DFT results

With RPBE, we obtain for HfZrC2 [P4/mmm] (1 + 1 superlattice) a near-Fermi-level density of states (DOS, window half-width ≈ 0.4 eV) of 0.154 states/eV per atom, a direction-averaged ωp of 3.140 eV, a free-carrier plasma energy in the ab plane of 3.114 eV, a c-axis Drude plasma frequency of 3.191 eV, a directionally averaged resistivity–mean free path product of 31.82 10⁻¹⁶ Ω m² and a ρλ figure of merit for basal-plane transport of 33.08 10⁻¹⁶ Ω m².